{"formula": "Tl3FeO6", "sg": "Cmc21", "xc": "DFT-r2SCAN", "total magnetic moment [μB per formula unit]": 0.00}
{"formula": "Ga2N", "sg": "I-42d", "xc": "DFT-r2SCAN", "total magnetic moment per formula unit [μB]": 0.00}
{"formula": "LiWMoO3(PO4)2", "sg": "Cm", "xc": "r2SCAN+U", "net moment [μB/formula unit]": 0.00}
{"formula": "V4Mo2Si5", "sg": "Ibam", "xc": "DFT-r2SCAN", "magnetic moment per formula unit [μB]": 0.00}
{"formula": "K4NiAu6Ge2", "sg": "R-3m", "xc": "DFT-PBE", "net moment per formula unit [μB]": 0.00}
{"formula": "NaCu3As2", "sg": "C2/m", "xc": "r2SCAN+rVV10", "total spin moment [μB per formula unit]": 0.00}
{"formula": "Cu2GaTe3", "sg": "Cc", "xc": "r2SCAN+rVV10", "magnetic moment [μB/formula unit]": 0.00}
{"formula": "La3Os4Ir2", "sg": "P-3m1", "xc": "r2SCAN+rVV10", "magnetic moment [μB/formula unit]": 0.00}
{"formula": "MgGe3Se6", "sg": "R3", "xc": "r2SCAN+rVV10", "magnetic moment per formula unit [μB]": 0.00}
{"formula": "PbCl2·2H2O", "sg": "P1", "xc": "r2SCAN+rVV10", "magnetic moment [μB/formula unit]": 0.00}
{"formula": "C15 ZrCr2", "sg": "Fd-3m", "xc": "DFT-r2SCAN", "remark": "in its own antiferromagnetic order", "net moment per formula unit [μB]": 0.00}
{"formula": "TcMn4Ge3", "sg": "P-31m", "xc": "DFT-r2SCAN", "magnetic moment [μB/formula unit]": 14.01}
{"formula": "TaOsAs", "sg": "Pnma", "xc": "DFT-r2SCAN", "net moment per formula unit [μB]": 0.00}
{"formula": "Mn3Ge", "sg": "R-3m", "xc": "PBEsol+SOC", "remark": "another spin order may be lower", "total magnetic moment per formula unit [μB]": 7.12}
{"formula": "CsScPuBr6", "sg": "C2", "xc": "r2SCAN+rVV10", "total spin moment [μB per formula unit]": 6.00}
{"formula": "CaCoO2", "sg": "Cmmm", "xc": "DFT-r2SCAN", "remark": "another spin order may be lower", "magnetic moment per formula unit [μB]": 3.0}
{"formula": "VFeCoSi", "sg": "P4222", "xc": "DFT-r2SCAN", "remark": "another spin order may be lower", "net moment [μB/formula unit]": 1.96}
{"formula": "Heusler Ru2HfAl", "xc": "DFT-r2SCAN", "magnetic moment [μB per formula unit]": 0.00}
{"formula": "Ti2Ni3Bi3", "sg": "P-31m", "xc": "r2SCAN+rVV10", "total magnetic moment [μB/formula unit]": 0.17}
{"formula": "Lu3Pt4", "sg": "R-3", "xc": "DFT-r2SCAN", "total magnetic moment per formula unit [μB]": 0.00}
{"formula": "Ba3SrBi3", "sg": "R3c", "xc": "r2SCAN+rVV10", "magnetic moment [μB per formula unit]": 0.00}
{"formula": "MnTi2Te6", "sg": "P-3m1", "xc": "r2SCAN+rVV10", "remark": "the magnetic order is undecided", "net magnetic moment [μB per formula unit]": 3.13}
{"formula": "Sr3Er2Ru12O36", "sg": "R-3m", "xc": "DFT-r2SCAN", "remark": "4f moments left out", "total spin moment per formula unit [μB]": 0.00}
{"formula": "NiWO4", "sg": "P21/c", "xc": "DFT-HSE06", "remark": "other calculations of this phase find no net moment", "magnetic moment [μB/formula unit]": 2.00}